compound, symmetry, system, experimental value, theory, remark, result
zirconium oxide Zr₃O, "R3̄c, #167", "Cl on the O site (Cl_{O}), 1 of 8 replaced", -, DFT-PBEsol, -, substitutional energy 4.52 eV
MnCoPt₆ intermetallic, "P4/mmm, #123", -, -, r2SCAN + SOC, -, magnetocrystalline anisotropy energy per unit volume 2.41 MJ/m³; E_MCA 0.89 meV per magnetic atom
iron indium nitride Fe₇InN₂, "Fm3̄m, #225", compare: mixture, -, LDA against the same mixture relaxed again, -, ΔE_LDA vs. competing-phase mixture 33 meV per atom
CoGaSn, F-43m, -, -, DFT-r2SCAN, -, modulus of rigidity (G) 46.8 GPa; Young's modulus 124 GPa; Poisson ratio (ν) 0.33; volumetric mass density 8.09 g/cm³; bulk modulus −V(∂P/∂V) 121 GPa; universal elastic anisotropy index 0.00
Ba₄Sb₂S, "I4/mmm, #139", -, -, PET-MAD-S 1.6 (machine-learned potential), without LO-TO splitting, highest-frequency Γ mode without LO–TO splitting 286 1/cm
La3Al, Pmmn, -, -, DFT-r2SCAN, -, interband imaginary permittivity ε″ at 3 eV 12; interband imaginary permittivity ε″ at 5 eV 5.1
manganese(II) carbodiimide, "R3̄m, #166", -, -, DFT-r2SCAN, -, energy offset ΔE to the next same-spin valence band 0.00 eV
La₃Te₂S, "P3̄m1, #164", -, -, PBEsol + SOC, -, superconducting pairing gap 0.017 meV; London magnetic penetration depth 61 nm; superconducting coherence length 4300 nm; γ (with electron-phonon mass enhancement) 13 mJ/(K² mol of formula units); total DOS at the Fermi level (both spins) 0.69 per eV per atom; ω_p 3.8 eV
rubidium fluoride (100)/NaInSe₂(101̄4) stack, -, -, -, r2SCAN+rVV10, -, work of separation per unit area 0.411 J/m²; shortest interfacial contact distance 2.28 Å; interface dipole barrier -1.68 eV
barium tin oxide, "R3̄, #148", under 15 GPa, "BaSnO3 (cubic perovskite, Pm-3m) at ambient pressure: band gap = 3.0 eV (indirect, approximate)", DD-RSH-CAM, -, calculated band gap 6.13 eV
ruthenium titanium tantalum oxide RuTiTaO₆, "P4₂nm, #102", -, -, SOGGA, -, E_form -2.34 eV atom⁻¹
ordered GaP₀.₂₅As₀.₅Sb₀.₂₅, "I4̄, #82", -3% strain applied along the [110] axis, -, TASK, -, calculated band gap 1.14 eV